Formula; Symmetry; Method; Bulk modulus [GPa]
double perovskite Sr₂LuIrO₆; -; r²SCAN; 158
Sr8Cu7HgF32; Immm; r2SCAN+U; 72
MoO(SO4); P4/n; r2SCAN+U; 74
In₂GaP₃; #71; PET-MAD-S 1.6 (machine-learned potential); 82
YSc₂Zr; #12; r²SCAN; 53
stannite Cu₂CdGeSe₄; #121; GGA-PBEsol; 66
CaPtGe; #194; GGA-PBEsol; 67
Eu₃Pd₄As₄; #47; r²SCAN; 90
Y₂Co₃NiP₄; #115; r²SCAN; 163
Fe7Al8; C2221; GGA-PBEsol; 133
V₃Ru₅CuGe; #8; r²SCAN; 263
La4AuPS2; P2/m; r2SCAN+rVV10; 77
YZrPd₄Al₂; #187; r²SCAN; 131
BaNiRuGe₂; #119; r²SCAN; 71
ZrTiSi; #46; GGA-PBEsol; 138
Cu₂HgIn₂SeS₄; #8; GGA-PBEsol; 69
Mg₂YZn₃; #123; GGA-PBEsol; 59
Lu₂InS; #166; PET-OMat-S (machine-learned potential); 72
Zr₅Al₃P; #193; r²SCAN; 108
HfCu8In3; R3m; r²SCAN; 132
ThNCl; #129; r²SCAN; 89
YPt; #221; r²SCAN; 121
Ca4ScAg5; P4/mmm; r²SCAN; 46
Zn₅Se₄S; #82; r²SCAN; 68
Ta₂P; #140; GGA-PBEsol; 237
Y₃Ni₇Ge₄; #12; r²SCAN; 136
HfTaSi; #129; r²SCAN; 173
Ba₂SnGeN; #11; r2SCAN+rVV10; 43
ZnSb₄O₉; #13; r²SCAN; 97
YAsS; #139; r²SCAN; 92
Co2NiSi; I-4m2; r²SCAN; 217
La3SnSi; Cmmm; r²SCAN; 53